{"compound": "Li2PtSn", "space_group": "F-43m", "system": "wavelength: 633, thickness: 10", "method": "DFT (PBE)", "mean absorption of a small sphere in water from 700 to 1350 nm [μm² per μm³]": 2.2, "mean ε2 of the transitions between bands from 800 to 2500 nm": 16.8}
{"compound": "Li1 Ni1 Sb1", "space_group": "P63/mmc", "system": "wavelength: 633, thickness: 10", "method": "DFT (PBEsol)", "mean absorption of a small sphere in water from 700 to 1350 nm [μm² per μm³]": 7.5, "mean ε2 of the transitions between bands from 800 to 2500 nm": 21.4}
{"compound": "B1 Ir3 Ti1", "space_group": "Pm-3m", "method": "r2SCAN meta-GGA", "mean absorption of a small sphere in water from 700 to 1350 nm [μm² per μm³]": 4.8, "mean absorption of a small sphere in water from 400 to 700 nm [μm² per μm³]": 6.1}
{"compound": "AuSb2", "space_group": "Pa-3", "method": "r2SCAN meta-GGA", "mean absorption of a small sphere in water from 700 to 1350 nm [μm² per μm³]": 3.9, "mean absorption of a small sphere in water from 400 to 700 nm [μm² per μm³]": 9.7}
{"compound": "Sn5Sb4Te3", "space_group": "P3m1", "method": "r²SCAN+rVV10", "mean absorption of a small sphere in water from 700 to 1350 nm [μm² per μm³]": 1.8, "mean absorption of a small sphere in water from 400 to 700 nm [μm² per μm³]": 7.6}
{"compound": "AgInSn", "space_group": "Fmmm", "method": "r2SCAN meta-GGA", "mean absorption of a small sphere in water from 700 to 1350 nm [μm² per μm³]": 1.9, "mean absorption of a small sphere in water from 400 to 700 nm [μm² per μm³]": 8.5}
{"compound": "Ba2 Pd4 S1 Sb2", "space_group": "P-3m1", "system": "wavelength: 633, thickness: 10", "method": "DFT (PBEsol)", "mean absorption of a small sphere in water from 700 to 1350 nm [μm² per μm³]": 7.7, "mean ε2 of the transitions between bands from 800 to 2500 nm": 21.5}
{"compound": "Ga2 Pd1 Y1", "space_group": "Cmcm", "method": "r2SCAN meta-GGA", "mean absorption of a small sphere in water from 700 to 1350 nm [μm² per μm³]": 5.7, "mean absorption of a small sphere in water from 400 to 700 nm [μm² per μm³]": 17.7}
{"compound": "ScRh4Ir", "space_group": "C2/m", "method": "r2SCAN meta-GGA", "mean absorption of a small sphere in water from 700 to 1350 nm [μm² per μm³]": 2.1, "mean absorption of a small sphere in water from 400 to 700 nm [μm² per μm³]": 11.4}
{"compound": "ZrVP", "space_group": "I4/mmm", "method": "r2SCAN meta-GGA", "mean absorption of a small sphere in water from 700 to 1350 nm [μm² per μm³]": 4.7, "mean absorption of a small sphere in water from 400 to 700 nm [μm² per μm³]": 13.2}
{"compound": "Pd1 Se1 Te1", "space_group": "P3m1", "method": "r²SCAN+rVV10", "mean absorption of a small sphere in water from 700 to 1350 nm [μm² per μm³]": 3.1, "mean absorption of a small sphere in water from 400 to 700 nm [μm² per μm³]": 13.1}
{"compound": "Al1 Cr2 Nb1", "space_group": "P42/mmc", "system": "wavelength: 633, thickness: 10", "method": "DFT (PBEsol)", "mean absorption of a small sphere in water from 700 to 1350 nm [μm² per μm³]": 2.9, "mean ε2 of the transitions between bands from 800 to 2500 nm": 62.9}
{"compound": "Pt3 Si1", "space_group": "I4/mcm", "method": "r2SCAN meta-GGA", "mean absorption of a small sphere in water from 700 to 1350 nm [μm² per μm³]": 4.0, "mean absorption of a small sphere in water from 400 to 700 nm [μm² per μm³]": 12.1}
{"compound": "Au1 Sb6", "space_group": "R-3", "method": "r2SCAN meta-GGA", "mean absorption of a small sphere in water from 700 to 1350 nm [μm² per μm³]": 0.9, "mean absorption of a small sphere in water from 400 to 700 nm [μm² per μm³]": 4.5}
{"compound": "D022 NbPd3", "space_group": "I4/mmm", "method": "r²SCAN+rVV10", "mean absorption of a small sphere in water from 700 to 1350 nm [μm² per μm³]": 2.9, "mean absorption of a small sphere in water from 400 to 700 nm [μm² per μm³]": 5.9}